According to r2SCAN+rVV10 shifted to the HSE06 gap, C17H12BrNO (P-1) has a refractive index at 589 nm nearly normal to the ac plane of 1.63, an index of refraction at 589 nm along a principal axis tilted 16° from a of 1.95 and an index of refraction at 589 nm for light polarized 19° from the c-axis of 2.37.
According to r2SCAN shifted to the HSE06 gap, Li7Cu2N3 (R-3m) has a n(E ⊥ c) at 589 nm of 2.58 and a n (E ∥ c, λ = 589 nm) of 3.66.
According to r2SCAN+rVV10 shifted to the HSE06 gap, monoclinic Tl₅Ag₃P₄S₁₂ (C2/c) has a refractive index for 589 nm light polarised parallel to the b-axis of 2.70, a refractive index n for 589 nm light polarised almost normal to the a–b plane of 2.72 and an index of refraction at 589 nm along a principal axis tilted 6° from a of 2.81.
At the r2SCAN+U+rVV10 shifted to the HSE06 gap level, monoclinic NpMnLi₂Cl₈ (P2/m) shows an index of refraction at 589 nm along a principal axis tilted 36° from a of 1.85, a refractive index for 589 nm light polarised parallel to the b-axis of 1.90 and an index of refraction at 589 nm for light polarized 40° from the c-axis of 1.91.
At the r2SCAN+rVV10 shifted to the HSE06 gap level, orthorhombic PdHg₂F₄ (Immm) shows an a-axis refractive index at 589 nm of 1.85, a refractive index for 589 nm light polarised parallel to the b-axis of 1.95 and a n (E ∥ c, λ = 589 nm) of 2.43.
According to r2SCAN+rVV10 shifted to the HSE06 gap, rhombohedral Pt₂BrCl (R3m) has a n(E ⊥ c) at 589 nm of 6.06 and a n (E ∥ c, λ = 589 nm) of 4.36.
According to r2SCAN+rVV10 shifted to the HSE06 gap, orthorhombic PtCs₂ICl₃ (Amm2) has an a-axis refractive index at 589 nm of 1.70, a refractive index for 589 nm light polarised parallel to the b-axis of 1.85 and a n (E ∥ c, λ = 589 nm) of 1.93.
According to r2SCAN shifted to the HSE06 gap, tetragonal NaFrF₂ (P4/nmm) has a n(E ⊥ c) at 589 nm of 1.53 and a n (E ∥ c, λ = 589 nm) of 1.54.
According to r2SCAN+U shifted to the HSE06 gap, CrSnF4 (I41md) has a n(E ⊥ c) at 589 nm of 1.76 and a n (E ∥ c, λ = 589 nm) of 1.81.
At the r2SCAN+U+rVV10 shifted to the HSE06 gap level, CuFeI2Cl2 (P1) shows a refractive index n at 23° from [010] (λ = 589 nm) of 2.63, an index of refraction at 589 nm along a principal axis tilted 9° from a of 3.05 and an index of refraction at 589 nm for light polarized 49° from the c-axis of 3.77.
According to r2SCAN+U shifted to the HSE06 gap, triclinic LiCrVP₂O₈F₂ (P1) has an index of refraction at 589 nm for light polarized 59° from the c-axis of 1.77, a refractive index n at 24° from [010] (λ = 589 nm) of 1.86 and an index of refraction at 589 nm along a principal axis tilted 36° from a of 2.20.
According to r2SCAN+rVV10 shifted to the HSE06 gap, monoclinic C₂H₉BKN (P2₁/c) has an index of refraction at 589 nm along a principal axis tilted 16° from a of 1.56, an index of refraction at 589 nm for light polarized 22° from the c-axis of 1.58 and a refractive index for 589 nm light polarised parallel to the b-axis of 1.59.
At the r2SCAN+U shifted to the HSE06 gap level, monoclinic GaCo₂AgF₈ (C2/m) shows a refractive index for 589 nm light polarised parallel to the b-axis of 1.55, an a-axis refractive index at 589 nm of 1.56 and a n (E ∥ c, λ = 589 nm) of 1.57.
According to r2SCAN shifted to the HSE06 gap, triclinic Nb₂YO₅N (P1) has a refractive index n at 28° from [010] (λ = 589 nm) of 2.30, an index of refraction at 589 nm along a principal axis tilted 37° from a of 2.40 and an index of refraction at 589 nm for light polarized 27° from the c-axis of 2.52.
According to r2SCAN shifted to the HSE06 gap+SOC, tetragonal AlAgI₄ (I4̄) has a n(E ⊥ c) at 589 nm of 2.12 and a n (E ∥ c, λ = 589 nm) of 2.11.
According to r2SCAN+rVV10 shifted to the HSE06 gap, tetragonal Ba₂S₃ (I4₁md) has a n(E ⊥ c) at 589 nm of 2.33 and a n (E ∥ c, λ = 589 nm) of 2.24.